{"formula": "ZnAuAgGeSe₄", "sg": "I4̄", "xc": "r2SCAN", "volume of the conventional unit cell [Å³]": 394.3, "number of formula units Z": 2, "volume per atom [Å³]": 24.64}
{"formula": "alpha-divanadium pentoxide", "xc": "r2SCAN", "volume of the conventional unit cell (Z = 2) [Å³]": 178.4}
{"formula": "YTe", "sg": "P-6m2", "xc": "HISS", "volume of the conventional unit cell [Å³]": 58.64, "number of formula units Z": 1}
{"formula": "Ir₂WTi₃", "sg": "P4/mmm", "xc": "PBEsol", "volume of the conventional unit cell (6 atoms) [Å³]": 89.24}
{"formula": "Zn4Se3Te", "sg": "R3m", "xc": "r2SCAN", "volume of the conventional unit cell (hexagonal axes) [Å³]": 579.7, "number of formula units Z": 3, "volume per atom [Å³]": 24.16}
{"formula": "AuPtCoMn", "sg": "Pmmm", "xc": "PBEsol", "remark": "not the ground state", "volume of the conventional unit cell [Å³]": 111.0, "number of atoms in the cell": 8}
{"formula": "Al₃InAsSb₃", "sg": "Amm2", "xc": "LDA", "volume of the conventional unit cell [Å³]": 447.0, "number of formula units Z": 2, "volume per atom [Å³]": 27.94}
{"formula": "Al₃Ga₂P₂As₃", "sg": "Cm", "xc": "PBE", "volume of the conventional unit cell (20 atoms) [Å³]": 449.3}
{"formula": "PdRuNi₂", "sg": "P4/mmm", "xc": "r2SCAN", "volume of the conventional unit cell [Å³]": 49.44, "number of formula units Z": 1, "volume per atom [Å³]": 12.36}
{"formula": "K3TlTe4", "sg": "Immm", "xc": "r2SCAN+rVV10", "volume of the conventional unit cell [Å³]": 668.8, "number of formula units Z": 2}
{"formula": "CuNi₂Si₄", "sg": "R3̄m", "xc": "r2SCAN", "volume of the conventional unit cell (hexagonal axes, Z = 3) [Å³]": 276.8}
{"formula": "GaLi₂F₅", "sg": "P4/mmm", "xc": "PBEsol+D3(BJ)", "volume of the conventional unit cell [Å³]": 108.0, "number of atoms in the cell": 8, "volume per atom [Å³]": 13.50}
{"formula": "TeSe₃O₈", "sg": "Ama2", "xc": "rVV10", "volume of the conventional unit cell (48 atoms) [Å³]": 744.1, "volume per atom [Å³]": 15.50}
{"formula": "NaLiS", "sg": "P4/nmm", "xc": "HSEsol", "volume of the conventional unit cell [Å³]": 102.3, "number of atoms in the cell": 6}
{"formula": "Au₂Y₇Te₂", "sg": "Imm2", "xc": "r2SCAN", "volume of the conventional unit cell [Å³]": 621.3, "number of atoms in the cell": 22}
{"formula": "LaH(CN2)", "sg": "P21/m", "xc": "r2SCAN", "volume of the conventional unit cell (10 atoms) [Å³]": 131.2}